DFT results

Calculations on TiCuAu4 (Pmmm) with r²SCAN yield a field gradient Vzz (Ti) of -1.86 ×10²¹ V/m², a field gradient's asymmetry (Ti) of 0.29, a quadrupole coupling size (Ti) of 11.1 MHz, a highest NQR line (Ti) of 2.36 MHz, a field gradient Vzz (Cu) of 0.79 ×10²¹ V/m² and a field gradient's asymmetry (Cu) of 0.03. With r²SCAN+U, we obtain for Ac2MnInO6 (C2/m, monoclinic) a field gradient Vzz (Mn) of -2.16 ×10²¹ V/m², a field gradient's asymmetry (Mn) of 0.49, a quadrupole coupling size (Mn) of 17.2 MHz, a highest NQR line (Mn) of 4.95 MHz, a field gradient Vzz (In) of -8.75 ×10²¹ V/m² and a field gradient's asymmetry (In) of 0.41. Calculations on Eu2NiH6 (I4/mmm) with r²SCAN yield a field gradient Vzz (Eu) of -2.26 ×10²¹ V/m², a field gradient's asymmetry (Eu) of 0.00, a quadrupole coupling size (Eu) of 49.3 MHz, a highest NQR line (Eu) of 14.8 MHz, a field gradient Vzz (Ni) of -1.39 ×10²¹ V/m² and a field gradient's asymmetry (Ni) of 0.00. Calculations on palmierite-type Sr3(PO4)2 with r²SCAN yield a field gradient Vzz (P) of -0.87 ×10²¹ V/m² and a field gradient's asymmetry (P) of 0.00. With r²SCAN+rVV10, we obtain for NbWS4 (Pm, monoclinic) a field gradient Vzz (Nb) of -5.76 ×10²¹ V/m², a field gradient's asymmetry (Nb) of 0.01, a quadrupole coupling size (Nb) of 44.5 MHz, a highest NQR line (Nb) of 7.42 MHz, a field gradient Vzz (W) of -16.5 ×10²¹ V/m² and a field gradient's asymmetry (W) of 0.07. Calculations on Sr2NiHfS5 (Cmc21, orthorhombic) with r²SCAN yield a field gradient Vzz (Ni) of 7.74 ×10²¹ V/m², a field gradient's asymmetry (Ni) of 0.26, a quadrupole coupling size (Ni) of 30.3 MHz, a highest NQR line (Ni) of 15.3 MHz, a field gradient Vzz (Hf) of -20.1 ×10²¹ V/m² and a field gradient's asymmetry (Hf) of 0.51. With r²SCAN+rVV10, we obtain for Cs4TlBr5 (I4) a field gradient Vzz (Cs) of -2.07 ×10²¹ V/m², a field gradient's asymmetry (Cs) of 0.92, a quadrupole coupling size (Cs) of 0.172 MHz, a highest NQR line (Cs) of 0.033 MHz, a field gradient Vzz (Tl) of -0.056 ×10²¹ V/m² and a field gradient's asymmetry (Tl) of 0.00. With r²SCAN, we obtain for ScZrNiCu (Amm2, orthorhombic) a field gradient Vzz (Sc) of -1.81 ×10²¹ V/m², a field gradient's asymmetry (Sc) of 0.73, a quadrupole coupling size (Sc) of 9.64 MHz, a highest NQR line (Sc) of 1.95 MHz, a field gradient Vzz (Zr) of 1.48 ×10²¹ V/m² and a field gradient's asymmetry (Zr) of 0.91. With r²SCAN, we obtain for Cu3Ga (Pm-3m, cubic) a field gradient Vzz (Cu) of -2.97 ×10²¹ V/m², a field gradient's asymmetry (Cu) of 0.00, a quadrupole coupling size (Cu) of 15.8 MHz, a highest NQR line (Cu) of 7.91 MHz and a field gradient Vzz (Ga) of 0.00 ×10²¹ V/m². Calculations on Mn4GaGeC2 (P-6m2, hexagonal) with r²SCAN yield a field gradient Vzz (Ga) of -10.2 ×10²¹ V/m², a field gradient's asymmetry (Ga) of 0.00, a quadrupole coupling size (Ga) of 42.0 MHz, a highest NQR line (Ga) of 21.0 MHz, a field gradient Vzz (Ge) of -14.7 ×10²¹ V/m² and a field gradient's asymmetry (Ge) of 0.00. Calculations on MnFe14Si (Cmmm, orthorhombic) with r²SCAN yield a field gradient Vzz (Mn) of 4.17 ×10²¹ V/m², a field gradient's asymmetry (Mn) of 0.09, a quadrupole coupling size (Mn) of 33.3 MHz, a highest NQR line (Mn) of 9.96 MHz, a field gradient Vzz (Si) of 0.40 ×10²¹ V/m² and a field gradient's asymmetry (Si) of 0.50. With r²SCAN, we obtain for Ag3MnSc3S8 (R-3m) a field gradient Vzz (Sc) of 1.41 ×10²¹ V/m², a field gradient's asymmetry (Sc) of 0.26, a quadrupole coupling size (Sc) of 7.52 MHz and a highest NQR line (Sc) of 1.60 MHz. With r²SCAN, we obtain for BiGa2BO6 (C2/c, monoclinic) a field gradient Vzz (Bi) of -24.9 ×10²¹ V/m², a field gradient's asymmetry (Bi) of 0.95, a quadrupole coupling size (Bi) of 254 MHz, a highest NQR line (Bi) of 39.1 MHz, a field gradient Vzz (Ga) of 9.09 ×10²¹ V/m² and a field gradient's asymmetry (Ga) of 0.23. Calculations on La2NiIr4As3 (P-4m2) with r²SCAN yield a field gradient Vzz (La) of -2.21 ×10²¹ V/m², a quadrupole coupling size (La) of 11.0 MHz, a highest NQR line (La) of 2.33 MHz, a field gradient Vzz (Ni) of -0.96 ×10²¹ V/m² and a field gradient's asymmetry (Ni) of 0.06. Calculations on FrRb2SiF7 (P4/mbm, tetragonal) with r²SCAN yield a field gradient Vzz (Si) of -0.51 ×10²¹ V/m² and a field gradient's asymmetry (Si) of 0.49. Calculations on La2YRh4Sn3 (P-4m2, tetragonal) with r²SCAN yield a field gradient Vzz (La) of 6.13 ×10²¹ V/m², a field gradient's asymmetry (La) of 0.52, a quadrupole coupling size (La) of 30.5 MHz, a highest NQR line (La) of 6.36 MHz, a field gradient Vzz (Y) of 8.80 ×10²¹ V/m² and a field gradient's asymmetry (Y) of 0.00. Calculations on C8H5NO (P21/c, monoclinic) with r²SCAN+rVV10 yield a field gradient Vzz (O) of -17.8 ×10²¹ V/m², a field gradient's asymmetry (O) of 0.36, a quadrupole coupling size (O) of 11.0 MHz, a highest NQR line (O) of 3.23 MHz, a field gradient Vzz (N) of -7.74 ×10²¹ V/m² and a field gradient's asymmetry (N) of 0.05. With r²SCAN, we obtain for Zr4PdZn3 (P4/mmm, tetragonal) a field gradient Vzz (Pd) of -6.96 ×10²¹ V/m², a field gradient's asymmetry (Pd) of 0.00, a quadrupole coupling size (Pd) of 111 MHz and a highest NQR line (Pd) of 33.3 MHz. With r²SCAN, we obtain for Ni14RhAu (Amm2) a field gradient Vzz (Rh) of -2.04 ×10²¹ V/m². With r²SCAN, we obtain for Ba6Sc2Ga4O15 (P2/c, monoclinic) a field gradient Vzz (Sc) of 4.52 ×10²¹ V/m², a field gradient's asymmetry (Sc) of 0.31, a quadrupole coupling size (Sc) of 24.1 MHz and a highest NQR line (Sc) of 5.10 MHz. With r²SCAN, we obtain for Ba3PbF8 (I4/mmm, tetragonal) a field gradient Vzz (Pb) of -0.036 ×10²¹ V/m², a field gradient's asymmetry (Pb) of 0.00, a field gradient Vzz (F) of 1.86 ×10²¹ V/m² and a field gradient's asymmetry (F) of 0.08. With r²SCAN+rVV10, we obtain for Fr2N2Br (C2/m, monoclinic) a field gradient Vzz (Fr) of -5.43 ×10²¹ V/m², a field gradient's asymmetry (Fr) of 0.78, a field gradient Vzz (N) of -5.23 ×10²¹ V/m², a field gradient's asymmetry (N) of 0.05, a quadrupole coupling size (N) of 2.59 MHz and a highest NQR line (N) of 1.97 MHz. With r²SCAN, we obtain for ScPt2 (I41/amd, tetragonal) a field gradient Vzz (Sc) of -1.31 ×10²¹ V/m², a field gradient's asymmetry (Sc) of 0.30, a quadrupole coupling size (Sc) of 6.95 MHz and a highest NQR line (Sc) of 1.48 MHz. Calculations on Ca2FeSbO6 (I4/m, tetragonal) with r²SCAN+U yield a field gradient Vzz (Ca) of -3.97 ×10²¹ V/m², a field gradient's asymmetry (Ca) of 0.00, a quadrupole coupling size (Ca) of 3.92 MHz, a highest NQR line (Ca) of 0.840 MHz, a field gradient Vzz (Fe) of 0.22 ×10²¹ V/m² and a field gradient's asymmetry (Fe) of 0.00.